DFT results

[r2SCAN+rVV10] Mg2Ga2Te5 (space group P-3m1): Vzz(Mg) = 0.084 ×10²¹ V/m², ηQ(Mg) = 0.00, Mg quadrupolar coupling magnitude = 0.406 MHz, highest-frequency Mg NQR line = 0.122 MHz, Vzz(Ga) = -5.19 ×10²¹ V/m², ηQ(Ga) = 0.00
[DFT-r2SCAN] Sc2ZrTaN4 (space group P2/m), +0.75% uniaxial strain along [001]: longest center-to-vertex distance in the N coordination polyhedron = 2.287 Å, avg. transverse strain εT = -0.177 %
[r2SCAN shifted to the HSE06 gap] Ba2B2O5 (space group P-1): RI at 589 nm (vibration direction 32° from a) = 1.66, refractive index at 589 nm at 24° to the c axis = 1.71, refractive index at 589 nm in a direction 29° from the b axis = 1.72
[r2SCAN+rVV10] TiSb₂(110)/LiH(100) interface (remark: this method failed a lab check: work of separation): work of separation = 0.268 J m-2
[DFT-r2SCAN] Y2Rh4GaSi3 (space group P-4m2): abs. cross section per particle volume (small sphere in water, 400–700 nm) = 21 μm²/μm³, abs. cross section per particle volume (small sphere in water, 700–1350 nm) = 5.8 μm²/μm³
[OFR2] PbZn2CdSe2Te2 (space group Cm) (remark: doubtful: the cell and its end members may not have kept one structure): energy of mixing ΔE_mix (reference states: PbCd₃Se₂Te₂ and PbZn₃Se₂Te₂, both in space group Cm) = -1.337 meV per atom
[DFT-r2SCAN] Na4OI2 (space group I4/mmm): conduction-band effective mass = 0.30 m_0
[DFT-HSE06] Tl₂CdFeCl₆ (space group P4mm): calculated band gap Eg = 3.00 eV
[DFT-r2SCAN] Ag3Cu3P2S8 (space group P1): per-atom electron population of the occupied Ag(4d) states = 9.8, band center ε_4d − E_VBM of occupied Ag states = -3.65 eV, per-atom electron population of the occupied Cu(3d) states = 9.8, band center ε_3d − E_VBM of occupied Cu states = -1.86 eV, per-atom electron population of the occupied P(3p) states = 2.8, per-atom electron population of the occupied S(3p) states = 4.7
[r2SCAN+rVV10] γ-CaCl₂·4H₂O: electron DOS mass mde = 0.47 m_0, 300 K effective density of conduction-band states NC = 8.2e+18 per cm³, energy distance from the lowest conduction band to the next = 1.87 eV, effective mass of a hole (m*h) = 4.6 m_0, valence-band density-of-states effective mass = 7.3 m_0, Nv at room temperature = 4.9e+20 per cm³
[HSE12s] Zr₂PdAuCu₂In₂ (space group P-4m2), on the lattice of Zr2PdNiCu2In2: calculated band gap Eg = 0.00 eV
[DFT-r2SCAN] Sr₃RuO₆ (space group R-3): net spin moment = 0.20 μB per atom